DFT results

At the r2SCAN+rVV10 level, triclinic C12H9ClN4OS (space group P-1) shows a volume of the unit cell (56 atoms) of 588.0 Å³.

According to PBEsol, monoclinic Cu2HgSnSe3Te (space group Cm) has a volume of the unit cell of 406.5 Å³ and a number of formula units Z of 2.

At the r2SCAN level, monoclinic Ru2CuAl3 (space group P2/m) shows a volume of the unit cell of 78.64 Å³, a number of atoms in the cell of 6 and a volume per atom of 13.11 Å³.

According to HSE06, cubic Ba2YPaO6 (space group Fm-3m) has a volume of the unit cell of 676.0 Å³ and a number of atoms in the cell of 40.